First-principles data

formula, symmetry, method, reflectance at a wavelength of 450 nm [%], reflectance at a wavelength of 550 nm [%], reflectance at a wavelength of 633 nm [%], reflectance at a wavelength of 650 nm [%]
Y6PdCu5, Cmmm, r²SCAN, 32, 41, 47, 51
HfNb8B12, Immm, r²SCAN, 49, 51, 53, 53
CaCu2GeSi, "I4mm, no. 107", r²SCAN, 40, 34, 39, 40
ScSe, "P-6m2, no. 187", r²SCAN, 27, 32, 33, 34